First-principles data

## Ti3Ta2Nb7 (space group Immm)
DFT (r2SCAN) results
closest Nb–Nb contact distance: 2.78 Å
distance between the nearest tantalum and niobium atoms: 2.79 Å
distance between the nearest titanium and niobium atoms: 2.86 Å

## orthorhombic Ba₂Au₃Ge (barium gold germanide) (space group No. 25)
DFT (r2SCAN) results
distance between the nearest gold and germanium atoms: 2.56 Å
closest Au–Au contact distance: 2.84 Å
distance between the nearest barium and gold atoms: 3.39 Å
distance between the nearest barium and germanium atoms: 3.43 Å

## orthorhombic K₂NaAlSb₂ (potassium sodium aluminum antimonide) (space group No. 72)
r²SCAN+rVV10 results
distance between the nearest aluminum and antimony atoms: 2.75 Å
distance between the nearest sodium and antimony atoms: 3.11 Å
distance between the nearest potassium and antimony atoms: 3.51 Å

## orthorhombic La₃PuO₇ (lanthanum plutonium oxide) (space group No. 63)
DFT (r2SCAN) results
distance between the nearest plutonium and oxygen atoms: 2.11 Å
distance between the nearest lanthanum and oxygen atoms: 2.35 Å

## monoclinic C₂₂H₁₂S₄ (space group No. 15)
r²SCAN+rVV10 results
distance between the nearest carbon and hydrogen atoms: 1.08 Å
closest C–C contact distance: 1.36 Å
distance between the nearest carbon and sulfur atoms: 1.72 Å

## hexagonal ZnIn intermetallic (space group No. 194)
DFT (r2SCAN) results
closest Zn–Zn contact distance: 2.53 Å
distance between the nearest zinc and indium atoms: 2.83 Å

## Y2Sc3S6 (space group C2/m)
DFT (r2SCAN) results
distance between the nearest scandium and sulfur atoms: 2.59 Å
distance between the nearest yttrium and sulfur atoms: 2.71 Å

## cubic BaCa₂F (barium calcium fluoride) (space group No. 227)
r²SCAN+rVV10 results
distance between the nearest calcium and fluorine atoms: 2.31 Å
distance between the nearest barium and calcium atoms: 4.43 Å

## tetragonal ZrNi₄Zn₈ intermetallic (space group No. 139)
DFT (r2SCAN) results
distance between the nearest nickel and zinc atoms: 2.44 Å
distance between the nearest zirconium and zinc atoms: 2.84 Å

## tetragonal ScRh₂Ge₂ (scandium rhodium germanide) (space group No. 139)
DFT (r2SCAN) results
distance between the nearest rhodium and germanium atoms: 2.42 Å
distance between the nearest scandium and germanium atoms: 3.10 Å

## orthorhombic Ti₂Pd₅Pt intermetallic (space group No. 55)
DFT (r2SCAN) results
distance between the nearest titanium and platinum atoms: 2.73 Å
closest Pd–Pd contact distance: 2.75 Å

## wurtzite InSb (space group P63mc)
r²SCAN+rVV10 results
distance between the nearest indium and antimony atoms: 2.82 Å

## NaLi2Cl3 (space group I4/mmm)
DFT (r2SCAN) results
distance between the nearest lithium and chlorine atoms: 2.48 Å
distance between the nearest sodium and chlorine atoms: 2.67 Å

## monoclinic K₅USe₅ (potassium uranium selenide) (space group No. 12)
r²SCAN+rVV10 results
distance between the nearest uranium and selenium atoms: 2.72 Å
distance between the nearest potassium and selenium atoms: 3.10 Å

## monoclinic Sr₃In₄Ga₂ intermetallic (space group No. 12)
DFT (r2SCAN) results
distance between the nearest indium and gallium atoms: 2.74 Å
distance between the nearest strontium and gallium atoms: 3.37 Å
distance between the nearest strontium and indium atoms: 3.38 Å

## tetragonal Os₂TbLaP₂O₂ (space group No. 99)
DFT (r2SCAN) results
distance between the nearest terbium and oxygen atoms: 2.27 Å
distance between the nearest osmium and phosphorus atoms: 2.33 Å
distance between the nearest lanthanum and oxygen atoms: 2.37 Å

## rhombohedral MnPt₃O₈ (manganese platinum oxide) (space group No. 166)
r²SCAN+rVV10 results
distance between the nearest manganese and oxygen atoms: 1.93 Å
distance between the nearest platinum and oxygen atoms: 2.01 Å

## tetragonal Cu₂Zr₂GeSiAs₂ (space group No. 115)
DFT (r2SCAN) results
distance between the nearest copper and arsenic atoms: 2.50 Å
distance between the nearest germanium and silicon atoms: 2.60 Å
distance between the nearest zirconium and arsenic atoms: 2.78 Å

## orthorhombic Pd₂Ge (palladium germanide) (space group No. 62)
DFT (r2SCAN) results
distance between the nearest palladium and germanium atoms: 2.41 Å

## Ga2V4O9 (space group C2/c)
r²SCAN+U results
distance between the nearest gallium and oxygen atoms: 1.92 Å
distance between the nearest vanadium and oxygen atoms: 1.92 Å

## rhombohedral Y₆IrO₁₂ (yttrium iridium oxide) (space group No. 148)
DFT (r2SCAN) results
distance between the nearest iridium and oxygen atoms: 1.95 Å
distance between the nearest yttrium and oxygen atoms: 2.19 Å

## rhombohedral Bi₂Ti₃P₆O₂₄ (space group No. 146)
DFT (r2SCAN) results
distance between the nearest phosphorus and oxygen atoms: 1.50 Å
distance between the nearest titanium and oxygen atoms: 1.84 Å
distance between the nearest bismuth and oxygen atoms: 2.12 Å

## orthorhombic HfZr₆Ti intermetallic (space group No. 38)
DFT (r2SCAN) results
distance between the nearest zirconium and titanium atoms: 3.12 Å
distance between the nearest hafnium and zirconium atoms: 3.13 Å
closest Zr–Zr contact distance: 3.14 Å

## tetragonal LiK₂OCl (space group No. 123)
DFT (r2SCAN) results
distance between the nearest lithium and oxygen atoms: 1.83 Å
distance between the nearest potassium and oxygen atoms: 2.69 Å
distance between the nearest potassium and chlorine atoms: 3.25 Å